We ran r2SCAN with spin–orbit coupling on n-type conduction in alpha-AlNaH4 and found that its maximum power factor per unit relaxation time (PF/τ) at room temperature is 21 ×10¹⁰ W/(m K² s), its maximum power factor per unit relaxation time (PF/τ) at 600 K is 65 ×10¹⁰ W/(m K² s) and its maximum power factor per unit relaxation time (PF/τ) at 900 K is 110 ×10¹⁰ W/(m K² s).

We ran r2SCAN with spin–orbit coupling on n-type conduction in Sr6CdSnB6O18 [#148] and found that its maximum power factor per unit relaxation time (PF/τ) at room temperature is 3.1 ×10¹⁰ W/(m K² s), its maximum power factor per unit relaxation time (PF/τ) at 600 K is 8.4 ×10¹⁰ W/(m K² s) and its maximum power factor per unit relaxation time (PF/τ) at 900 K is 15 ×10¹⁰ W/(m K² s).

When holes in BeGeP2 [I-42d] is calculated with r2SCAN with spin–orbit coupling (remark: The undoped crystal's own electrons and holes change the coefficient by 10 μV/K or more up to 10¹⁸ per cm³ at 900 K, and the second set's often at heavier doping and lower temperature too. Those values hang on the gap, and on giving electrons and holes the same relaxation time. r2SCAN usually makes a gap too narrow. HSE06 gives these bands a gap of 1.58 eV), the maximum power factor per unit relaxation time (PF/τ) at room temperature is 14 ×10¹⁰ W/(m K² s), the maximum power factor per unit relaxation time (PF/τ) at 600 K is 43 ×10¹⁰ W/(m K² s) and the maximum power factor per unit relaxation time (PF/τ) at 900 K is 75 ×10¹⁰ W/(m K² s).

When p-type transport in GaSr2SbO6 [#225] is calculated with r2SCAN with spin–orbit coupling, the maximum power factor per unit relaxation time (PF/τ) at room temperature is 31 ×10¹⁰ W/(m K² s), the maximum power factor per unit relaxation time (PF/τ) at 600 K is 62 ×10¹⁰ W/(m K² s) and the maximum power factor per unit relaxation time (PF/τ) at 900 K is 79 ×10¹⁰ W/(m K² s).

When p-type transport in Cu2O [#11] is calculated with r2SCAN with spin–orbit coupling (remark: The undoped crystal's own electrons and holes change the coefficient by 10 μV/K or more up to 10²⁰ per cm³ at 300 K, up to 10²⁰ at 600 K and up to 10²¹ at 900 K, and the second set's often at heavier doping and lower temperature too. Those values, of which some even have their sign reversed, hang on the overlap, and on giving electrons and holes the same relaxation time. r2SCAN can close a real gap. HSE06 gives these bands a gap of 0.35 eV), the maximum power factor per unit relaxation time (PF/τ) at room temperature is 7.8 ×10¹⁰ W/(m K² s), the maximum power factor per unit relaxation time (PF/τ) at 600 K is 20 ×10¹⁰ W/(m K² s) and the maximum power factor per unit relaxation time (PF/τ) at 900 K is 31 ×10¹⁰ W/(m K² s).

When n-type conduction in AuYBaSe3 [#63] is calculated with HSE06 with spin–orbit coupling, the maximum power factor per unit relaxation time (PF/τ) at room temperature is 5.5 ×10¹⁰ W/(m K² s), the maximum power factor per unit relaxation time (PF/τ) at 600 K is 16 ×10¹⁰ W/(m K² s) and the maximum power factor per unit relaxation time (PF/τ) at 900 K is 29 ×10¹⁰ W/(m K² s).

When n-type conduction in CaBaGeS4 [#11] is calculated with HSE06 with spin–orbit coupling, the maximum PF/τ at room temperature with a Seebeck coefficient of at least 100 μV/K in magnitude is 5.5 ×10¹⁰ W/(m K² s).

We ran r2SCAN with spin–orbit coupling on p-type transport in ScBaSe2F [#123] and found that its maximum PF/τ at room temperature with a Seebeck coefficient of at least 100 μV/K in magnitude is 3.8 ×10¹⁰ W/(m K² s) and its maximum PF/τ at 600 K with a Seebeck coefficient of at least 100 μV/K in magnitude is 23 ×10¹⁰ W/(m K² s).

When electrons in CdZn3S4 [P-43m] is calculated with r2SCAN with spin–orbit coupling, the maximum power factor per unit relaxation time (PF/τ) at room temperature is 1.7 ×10¹⁰ W/(m K² s), the maximum power factor per unit relaxation time (PF/τ) at 600 K is 4.8 ×10¹⁰ W/(m K² s) and the maximum power factor per unit relaxation time (PF/τ) at 900 K is 8.6 ×10¹⁰ W/(m K² s).

When p-type transport in AlMg2CuSe4 [#121] is calculated with r2SCAN with spin–orbit coupling, the maximum power factor per unit relaxation time (PF/τ) at room temperature is 15 ×10¹⁰ W/(m K² s), the maximum power factor per unit relaxation time (PF/τ) at 600 K is 26 ×10¹⁰ W/(m K² s) and the maximum power factor per unit relaxation time (PF/τ) at 900 K is 29 ×10¹⁰ W/(m K² s).

We ran HSE06 on electrons in SmAuSn [P63mc] and found that its maximum power factor per unit relaxation time (PF/τ) at room temperature is 6.4 ×10¹⁰ W/(m K² s), its maximum power factor per unit relaxation time (PF/τ) at 600 K is 16 ×10¹⁰ W/(m K² s) and its maximum power factor per unit relaxation time (PF/τ) at 900 K is 22 ×10¹⁰ W/(m K² s).

We ran HSE06 on p-type transport in NdO2H2Cl [#11] and found that its maximum power factor per unit relaxation time (PF/τ) at room temperature is 15 ×10¹⁰ W/(m K² s), its maximum power factor per unit relaxation time (PF/τ) at 600 K is 37 ×10¹⁰ W/(m K² s) and its maximum power factor per unit relaxation time (PF/τ) at 900 K is 50 ×10¹⁰ W/(m K² s).